Computed values

| formula | symmetry | case | method | remark | result |
|---|---|---|---|---|---|
| ordered W₀.₅Mo₀.₅S₂ | Cmm2, no. 35 | electron carriers | HSE06 + spin-orbit coupling | - | S at carrier concentration 1e+18 cm⁻³ and T = 300 K -581 μV K⁻¹; S at carrier concentration 1e+19 cm⁻³ and T = 300 K -386 μV K⁻¹; S at carrier concentration 1e+20 cm⁻³ and T = 300 K -207 μV K⁻¹; S at carrier concentration 1e+21 cm⁻³ and T = 300 K -66 μV K⁻¹ |
| aluminium orthovanadate (AlVO₄) | P6₃mc, no. 186 | electron carriers | r2SCAN + spin-orbit coupling | - | S at carrier concentration 1e+18 cm⁻³ and T = 300 K -728 μV K⁻¹; S at carrier concentration 1e+19 cm⁻³ and T = 300 K -530 μV K⁻¹; S at carrier concentration 1e+20 cm⁻³ and T = 300 K -333 μV K⁻¹; S at carrier concentration 1e+21 cm⁻³ and T = 300 K -145 μV K⁻¹ |
| SbAs₃Se₆ | P2₁/m, no. 11 | free holes | HSE06 + spin-orbit coupling | - | S at carrier concentration 1e+18 cm⁻³ and T = 300 K 542 μV K⁻¹; S at carrier concentration 1e+19 cm⁻³ and T = 300 K 345 μV K⁻¹; S at carrier concentration 1e+20 cm⁻³ and T = 300 K 160 μV K⁻¹; S at carrier concentration 1e+21 cm⁻³ and T = 300 K 19 μV K⁻¹ |
| Ca2Al2O5 | Fmmm | electrons | HSE06 + spin-orbit coupling | - | S at carrier concentration 1e+18 cm⁻³ and T = 300 K -395 μV K⁻¹; S at carrier concentration 1e+19 cm⁻³ and T = 300 K -205 μV K⁻¹; S at carrier concentration 1e+20 cm⁻³ and T = 300 K -65 μV K⁻¹ |
| YAsS | Pnma, no. 62 | free holes | r2SCAN + spin-orbit coupling | The undoped crystal's own electrons and holes change the coefficient by 10 μV/K or more up to 10¹⁹ per cm³ at 300 K, up to 10¹⁹ at 600 K and up to 10²⁰ at 900 K, and the second set's often at heavier doping and lower temperature too. Those values, of which some even have their sign reversed, hang on the gap, and on giving electrons and holes the same relaxation time. r2SCAN usually makes a gap too narrow | S at carrier concentration 1e+18 cm⁻³ and T = 300 K -47 μV K⁻¹; S at carrier concentration 1e+19 cm⁻³ and T = 300 K 107 μV K⁻¹ |
| YbMgGa₄ | P-6m2, no. 187 | free holes | r2SCAN + spin-orbit coupling | The undoped crystal's own electrons and holes change the coefficient by 10 μV/K or more up to 10²¹ per cm³ at 300 K, up to 10²¹ at 600 K and up to 10²¹ at 900 K, and the second set's often at heavier doping and lower temperature too. Those values, of which some even have their sign reversed, hang on the overlap, and on giving electrons and holes the same relaxation time. r2SCAN can close a real gap. HSE06 gives these bands no gap | S at carrier concentration 1e+18 cm⁻³ and T = 300 K -32 μV K⁻¹; S at carrier concentration 1e+19 cm⁻³ and T = 300 K -32 μV K⁻¹; S at carrier concentration 1e+20 cm⁻³ and T = 300 K -33 μV K⁻¹; S at carrier concentration 1e+21 cm⁻³ and T = 300 K -35 μV K⁻¹ |
| Cu2Al2Te3S | C2 | holes | r2SCAN + spin-orbit coupling | - | S at carrier concentration 1e+18 cm⁻³ and T = 300 K 420 μV K⁻¹; S at carrier concentration 1e+19 cm⁻³ and T = 300 K 232 μV K⁻¹; S at carrier concentration 1e+20 cm⁻³ and T = 300 K 100 μV K⁻¹; S at carrier concentration 1e+21 cm⁻³ and T = 300 K 61 μV K⁻¹ |
| SrBi6O4(PO4)4 | P-1 | electrons | HSE06 + spin-orbit coupling | - | S at carrier concentration 1e+18 cm⁻³ and T = 300 K -676 μV K⁻¹; S at carrier concentration 1e+19 cm⁻³ and T = 300 K -478 μV K⁻¹; S at carrier concentration 1e+20 cm⁻³ and T = 300 K -281 μV K⁻¹; S at carrier concentration 1e+21 cm⁻³ and T = 300 K -89 μV K⁻¹ |